YAgSSe (space group Cmm2, #35); DFT-r2SCAN; volume of the conventional unit cell (Z = 4): 371.1 Å³; volume per atom: 23.20 Å³
InP; MACE-MPA-0 (machine-learned potential); volume of the conventional unit cell: 213.8 Å³; number of atoms in the cell: 8
GeF2 (space group C2/c, #15); r2SCAN+rVV10; volume of the conventional unit cell: 183.8 Å³; number of atoms in the cell: 12
theta-Fe4Al13 (space group C2/m); MS2; volume of the conventional unit cell (102 atoms): 1436 Å³
Cs2NbF4 (space group I4/mmm); DFT-PBEsol; volume of the conventional unit cell (14 atoms): 271.8 Å³; volume per atom: 19.41 Å³
MnCo2Ga4 (space group P4/mmm, #123); DFT-r2SCAN; volume of the conventional unit cell (Z = 1): 95.62 Å³
SrNi2AlO6 (space group P-1, #2); DFT-r2SCAN; volume of the conventional unit cell (Z = 2): 241.6 Å³
CsPaF6 (space group R-3, #148); DFT-r2SCAN; volume of the conventional unit cell (hexagonal axes): 463.4 Å³; number of atoms in the cell: 24
VWSb2 (space group P-3m1, #164); PET-OMat-S (machine-learned potential); volume of the conventional unit cell: 85.84 Å³; number of formula units Z: 1
MgHfN2 (space group P3m1); SevenNet-0 (machine-learned potential); volume of the conventional unit cell (4 atoms): 49.84 Å³
Nb5Mo3 (space group P4/mmm, #123); DFT-HSE06; volume of the conventional unit cell (Z = 1): 134.3 Å³; volume per atom: 16.78 Å³
PbSn2Te3 (space group Immm, #71); DFT-r2SCAN; volume of the conventional unit cell: 398.4 Å³; number of atoms in the cell: 12; volume per atom: 33.20 Å³
Ru2VCr2N5 (space group R3m, #160); DFT-PBEsol (remark: doubtful); volume of the conventional unit cell (hexagonal axes, 30 atoms): 273.9 Å³
Ti2NbSi2 (space group P4/mbm, #127); HSE12s+SOC; volume of the conventional unit cell: 151.3 Å³; number of atoms in the cell: 10
CsPaSb2 (space group R-3m, #166); r2SCAN+rVV10; volume of the conventional unit cell (hexagonal axes): 472.1 Å³; number of atoms in the cell: 12
Co2VGe (space group Fm-3m); DFT-r2SCAN; volume of the conventional unit cell (Z = 4): 187.4 Å³; volume per atom: 11.71 Å³
Na2BeSiO4 (space group P2_1/c, #14); DFT-r2SCAN; volume of the conventional unit cell (32 atoms): 343.4 Å³; volume per atom: 10.73 Å³
LaCoIn6 (space group P4/mmm); DFT-r2SCAN; volume of the conventional unit cell (Z = 1): 193.6 Å³
Cu3AsS4 (space group P-43m); HSE06+D3; volume of the conventional unit cell (Z = 1): 140.5 Å³
Ca2Cu (space group Pnma); DFT-r2SCAN; volume of the conventional unit cell (Z = 4): 367.3 Å³
Sr2CdNpO6 (space group P2_1/c, #14); DFT-r2SCAN; volume of the conventional unit cell (20 atoms): 296.4 Å³
Hf2ZrS2Te4 (space group C2/m, #12); r2SCAN+D3(BJ); volume of the conventional unit cell (Z = 2): 513.9 Å³
InGaS2Se (space group Cmc2_1, #36); PET-OMAD-S+D3(BJ) (machine-learned potential); volume of the conventional unit cell: 439.8 Å³; number of formula units Z: 4
Lu3Os2Ga9 (space group Immm, #71); DFT-r2SCAN; volume of the conventional unit cell (Z = 2): 477.7 Å³